Q: What does r2SCAN+rVV10 give for LaCuOSe (101) on top of BaCu2Se2 (001)?
A: The ideal work of separation (W_sep) is 1.46 J/m2, the smallest cross-interface atomic separation is 2.03 Å and the dipole potential step across the interface is -0.713 eV.

Task: estimate the r2SCAN+rVV10 result for K3CeY2S6 (C2/m).
Answer: nearest-neighbour bond length d(Y–S) 2.77 Å, nearest-neighbour bond length d(Ce–S) 2.85 Å and nearest-neighbour bond length d(K–S) 3.14 Å

Task: estimate the DFT (r2SCAN) result for SnNi12B5 (#71).
Answer: density of states at the Fermi energy including spin-orbit interaction 0.52 per eV per atom

Task: estimate the DFT (r2SCAN) result for CsBe2BO3F2 (#155) (remark: signs depend on the cell's orientation).
Answer: ionic contribution to the Pockels coefficient r11 -0.04 pm/V and ionic contribution to the Pockels coefficient r41 0.06 pm/V

Q: What does DFT (r2SCAN) give for Zn8Mg3Sc (#160)?
A: The Re(ε) at 633 nm is -15 and the Im(ε) at 633 nm is 30.

Task: estimate the hybrid DFT (HSE06) result for Mo4Ti3 (#139) (-0.8% equibiaxial strain in (001)).
Answer: near-Fermi-level density of states (DOS, window half-width ≈ 0.2 eV) 0.744 states/eV per atom, energy difference ΔE with respect to the unstrained lattice 2.096 meV per atom and direction-averaged in-plane stress σip (positive for tension) -2.953 GPa

Task: estimate the r2SCAN+rVV10 result for NpIn2HgBr6 (#146).
Answer: E_hull 161 meV per atom, cohesive energy 3.03 eV atom⁻¹, crystal density 4.90 g/cm3 and DFT+SOC formation energy -1.031 eV atom⁻¹

Task: estimate the DFT (r2SCAN) result for NiFe3Si (#198).
Answer: magnetisation μ0M 1.75 T and spin polarization at the Fermi level -63 %

Q: What does DFT (PBEsol) give for a (1 0 0) slab of GaNiPdMn (#119) (film thickness 7.6 Å)?
A: The near-Fermi-level density of states (DOS, window half-width ≈ 0.2 eV) is 0.625 states/eV per atom, the spin polarisation in the vicinity of the Fermi level is -2.57 % and the largest atomic spin magnetic moment is 4.034 μ_B.

Task: estimate the r2SCAN+U result for ZrCoF6 (#166).
Answer: E_hull 23 meV per atom and crystal density 3.32 g/cm3

Task: estimate the DFT (r2SCAN) result for HfZr2SiC4 (P3m1) (-0.75% biaxial strain in the (11-20) plane).
Answer: frequency of the lowest Γ-point optical mode (negative values denote imaginary frequencies) 51.21 cm⁻¹

Task: estimate the hybrid DFT (HSE06) result for a neutral vacant N site (VN) (site 7 of 8) in Al6InYN8 (#6) (32-atom host supercell).
Answer: calculated width of the largest electronic gap close to EF 1.704 eV and calculated energy separation between the highest filled and lowest empty states 0.000 eV